Simulation summary

1. Li3(NH3)12AsSe4 in I-43m: r2SCAN+rVV10 shifted to the HSE06 gap refractive index at long wavelengths 1.81, electronic permittivity 3.26, refractive index at 589 nm 1.87, Abbe number 16, onset of direct absorption at 1 per μm 3.49 eV, theoretical onset above band gap 0.44 eV